* orthorhombic-I ZrO2 [Pbca], holes: r2SCAN+SOC peak relaxation-time-normalized power factor at 300 K 15 ×10¹⁰ W/(m K² s), peak relaxation-time-normalized power factor at 600 K 34 ×10¹⁰ W/(m K² s), peak relaxation-time-normalized power factor at 900 K 43 ×10¹⁰ W/(m K² s)